Computed values

HSE06+D3 gives ZnBe3Te4 (Pmn21) a magnetization M of 0.00 Bohr magnetons per atom.
DFT-r2SCAN predicts that a neutral Y vacancy in Y12Co5Ga (Immm) has a change in total supercell magnetisation on introducing a vacancy of 0.51 Bohr magnetons.
DFT-r2SCAN gives Aurivillius-phase calcium bismuth tantalate (Cmc2$_1$) a position of the strongest Raman peak of 786 1/cm, a strongest Raman peak area as % of total spectral area of 8, a scattering efficiency of the strongest Raman line of 160 ×10⁻⁹ per cm per sr, a total Raman scattering efficiency S of 1900 ×10⁻⁹ per cm per sr and an average electronic permittivity ε$_{el}$ of 5.19.
r2SCAN+rVV10 predicts that C$_{22}$H$_{32}$S$_4$ (P$\bar{1}$) has an elastic modulus c$_{45}$ of 1.0 GPa, an elastic modulus c$_{46}$ of 0.6 GPa and an elastic modulus c$_{56}$ of 3.2 GPa.
r2SCAN+rVV10 shifted to the HSE06 gap predicts that LiPbSb (P4/nmm) has a calculated optical absorption onset relative to E$_g$ of 0.68 eV, a direct absorption onset at α = 10 μm⁻¹ of 1.25 eV, a linear absorption coefficient (direct transitions, 589 nm) of 120 per μm and an ideal solar cell efficiency η (thickness L = 0.5 μm, direct absorption) of 8.5 %.
DFT-r2SCAN gives Sr$_2$RhAgN (P4/mmm) a g(E$_F$) of 0.40 per eV per atom.
HSEsol gives neutral Ge on the Se site (site 3 of 5) in Ge$_7$SSe$_5$Te (Cm) (calculated in a cell of 42 atoms) a calculated largest gap near E$_F$ of 0.326 eV and a calculated energy gap between occupied and unoccupied states of 0.000 eV.
DFT-r2SCAN gives the Sr$_3$Ru(CN)$_3$ (11$\bar{2}$0) surface (P6$_3$/m) (outermost layer N, subsurface Sr (out of SrC), N, C (out of SrC), Sr and C) a surface formation energy of 0.65 J m⁻².
DFT-r2SCAN gives BaAlSi$_4$O$_3$N$_5$ (Cmc2$_1$) a conduction-band effective mass of 0.66 m0.
DFT-r2SCAN gives Sc5IrPt4 (P4/mmm) an ε″ (interband, 0.5 eV) of 54, an ε″ (interband, 0.75 eV) of 18, an ε″ (interband, 1 eV) of 18, an ε″ (interband, 1.25 eV) of 11, an ε″ (interband, 1.5 eV) of 8.6 and an ε″ (interband, 2 eV) of 7.1.
DFT-r2SCAN predicts that CaPd$_4$In$_6$ (I$\bar{4}$2m) has a reflectance dip wavelength of 650 nm and a reflectivity at the bottom of the spectral dip of 54 %.
r2SCAN+rVV10 gives AuRhGe$_2$S$_6$ (Pc) a calculated minimum direct band gap of 1.24 eV.
r2SCAN+rVV10 gives SbBO3 (P21/c) (at 600 K) a κ$_L$ along a in a single 100 nm grain of 1.4 W/m-K, an intragrain lattice thermal conductivity along b for a grain size of 100 nm of 0.98 W/m-K and a κ$_L$ along c in a single 100 nm grain of 1.2 W/m-K.
DFT-r2SCAN gives KSr2IrH8 (P-3m1) a K 3p electron count per atom (filled states) of 6.0, a DOS-weighted average of E − E$_{VBM}$ over occupied K 3p states of -14.31 eV, an Ir 5d electron count per atom (filled states) of 8.2, a DOS-weighted average of E − E$_{VBM}$ over occupied Ir 5d states of -3.30 eV, a H 1s electron count per atom (filled states) of 1.4 and a DOS-weighted average of E − E$_{VBM}$ over occupied H 1s states of -3.56 eV.
DFT-r2SCAN predicts that Ho$_4$CoCd (F$\bar{4}$3m) has a V$_{zz}$(Co) of 6.07 ×10²¹ V/m², a η$_Q$(Co) of 0.00, an unsigned quadrupole coupling constant (QCC) of Co of 61.7 MHz, a highest nuclear quadrupole resonance frequency of cobalt of 13.2 MHz, a V$_{zz}$(Cd) of 0.42 ×10²¹ V/m² and a η$_Q$(Cd) of 0.00.
HSE06 + spin-orbit coupling gives electrons in BiS2 (P21) a (PF/τ)_max (300 K) of 5.1 ×10¹⁰ W/(m K² s), a (PF/τ)_max (600 K) of 17 ×10¹⁰ W/(m K² s) and a (PF/τ)_max (900 K) of 32 ×10¹⁰ W/(m K² s).